Pd$_{6}$PtCu$_{5}$ (space group Cmmm) was studied in r2SCAN, where its energy above hull equals 22 meV/atom, its cohesive energy equals 4.24 eV/atom, its states at Fermi level equals 0.73 per eV per atom, its unenhanced Sommerfeld coefficient equals 20.6 mJ/(mol K²), its density equals 11.71 g/cm³ and its formation energy with spin-orbit coupling equals -0.094 eV/atom.

Hf$_{3}$Al$_{3}$C (space group Fd-3m) was studied in r2SCAN, where its energy above hull equals 84 meV/atom, its cohesive energy equals 5.94 eV/atom, its states at Fermi level equals 0.66 per eV per atom, its unenhanced Sommerfeld coefficient equals 10.92 mJ/(mol K²), its density equals 9.10 g/cm³ and its formation energy with spin-orbit coupling equals -0.594 eV/atom.